Q: What does DFT (r2SCAN) give for Co3RhAs4 (space group Pm)?
A: The elastic tensor component C<sub>46</sub> is -4.9 GPa.

Q: What does DFT (r2SCAN) give for BaSn<sub>3</sub> (space group #194)?
A: The elastic tensor component C<sub>11</sub> is 52.0 GPa, the elastic tensor component C<sub>12</sub> is 24.7 GPa, the elastic tensor component C<sub>13</sub> is 21.4 GPa, the elastic tensor component C<sub>33</sub> is 57.3 GPa and the elastic tensor component C<sub>44</sub> is 16.8 GPa.

Task: estimate the DFT (r2SCAN) result for NaMo<sub>6</sub>Se<sub>8</sub> (space group #148).
Answer: elastic tensor component C<sub>11</sub> 54.1 GPa, elastic tensor component C<sub>12</sub> 33.5 GPa, elastic tensor component C<sub>13</sub> 28.7 GPa, elastic tensor component C<sub>33</sub> 116 GPa, elastic tensor component C<sub>44</sub> 25.4 GPa and elastic tensor component C<sub>14</sub> 9.8 GPa

Q: What does DFT (r2SCAN) give for MgZr<sub>6</sub>N (space group #2)?
A: The elastic tensor component C<sub>45</sub> is 4.4 GPa, the elastic tensor component C<sub>46</sub> is 1.8 GPa and the elastic tensor component C<sub>56</sub> is 15.4 GPa.

Q: What does DFT (r2SCAN) give for Ga<sub>3</sub>AlN<sub>4</sub> (space group #6)?
A: The elastic tensor component C<sub>44</sub> is 119 GPa, the elastic tensor component C<sub>55</sub> is 102 GPa, the elastic tensor component C<sub>66</sub> is 102 GPa, the elastic tensor component C<sub>15</sub> is 0.0 GPa, the elastic tensor component C<sub>25</sub> is 0.8 GPa and the elastic tensor component C<sub>35</sub> is -1.3 GPa.

Task: estimate the r²SCAN+rVV10 result for C24H20BNa (space group I-42m).
Answer: elastic tensor component C<sub>11</sub> 15.3 GPa, elastic tensor component C<sub>12</sub> 8.8 GPa, elastic tensor component C<sub>13</sub> 9.0 GPa, elastic tensor component C<sub>33</sub> 19.4 GPa, elastic tensor component C<sub>44</sub> 8.3 GPa and elastic tensor component C<sub>66</sub> 5.6 GPa

Q: What does r²SCAN+U give for Sr2Mn3O8 (space group C2/m)?
A: The elastic tensor component C<sub>44</sub> is 75.0 GPa, the elastic tensor component C<sub>55</sub> is 74.2 GPa, the elastic tensor component C<sub>66</sub> is 23.7 GPa, the elastic tensor component C<sub>15</sub> is 2.1 GPa, the elastic tensor component C<sub>25</sub> is 3.3 GPa and the elastic tensor component C<sub>35</sub> is -7.2 GPa.

Task: estimate the r²SCAN+U+rVV10 result for C10H20MnO12 (space group P-1).
Answer: elastic tensor component C<sub>11</sub> 38.9 GPa, elastic tensor component C<sub>12</sub> 26.0 GPa, elastic tensor component C<sub>13</sub> 27.3 GPa, elastic tensor component C<sub>22</sub> 36.3 GPa, elastic tensor component C<sub>23</sub> 22.3 GPa and elastic tensor component C<sub>33</sub> 34.1 GPa